BaY2ZnO5 (space group Pnma)
functional: DFT (r2SCAN)
static k value: 19.3
expt.: static permittivity = 15.4 (ceramic, microwave frequency)

non-crystalline Al0.54Ca0.3Si0.16OxNy (N/(N+O) = 0.38)
functional: r²SCAN+rVV10
remark: a learned potential made the glass
Cahill–Pohl κ_min at room temperature: 1.3 W/(m·K)
Cahill-Pohl lower limit to the thermal conductivity at high T: 1.6 W/(m·K)
longitudinal elastic wave speed: 7.49 km/s
shear sound velocity: 4.08 km/s

Rh5Ir (space group Amm2)
functional: DFT (r2SCAN)
R(450 nm): 73 %
R(550 nm): 76 %
R(633 nm): 76 %
R(650 nm): 76 %

P63/mmc Cd(0001) on Fd-3m C(111)
functional: r²SCAN+rVV10
shortest nearest-neighbor distance across the interface: 2.36 Å

NASICON-type NaHf2(AsO4)3, molybdenum-for-arsenic substitution (MoAs)
functional: r²SCAN with HSE06 band edges
zero-phonon line for hole capture in charge state 0: 4.11 eV
Franck-Condon shift dFC for capture of a hole by a center of charge 0: 1.46 eV
mean energy of the phonons coupled to hole capture by a centre of charge 0: 86 meV
lower bound on the electron–phonon coupling strength (Huang–Rhys S) for hole capture at defect charge 0: 16.9
ΔEb (classical, nonradiative hole capture, q = 0): 1.21 eV
PL peak position for radiative hole capture by the 0 charge state: 2.65 eV

CsRb2SrCl5 (space group Immm)
functional: r²SCAN+rVV10
hull distance: 58 meV/atom
E_coh: 3.68 eV per atom
ρ: 2.85 g/cm^3

MgCuSi2As4 (space group I-4)
functional: DFT (r2SCAN)
asymmetry parameter of the electric field gradient at As: 0.87
As NQCC (absolute value): 109 MHz
highest zero-field quadrupole resonance frequency of the As nuclei: 60.8 MHz

Na2CdS2 (space group Ibam)
functional: r²SCAN+rVV10
total magnetic moment per atom: 0.00 μB per atom